Simulation summary

orthorhombic CaCl2(100) on tetragonal BaTe2(112) by r²SCAN+rVV10 → work of separation 0.60 J/m², shortest distance across 2.95 Å, interface dipole 1.81 eV
monoclinic Co2Al9(001) on hexagonal WN(10-10) by r²SCAN+rVV10 → work of separation 2.26 J/m², shortest distance across 1.97 Å, contact potential -0.66 eV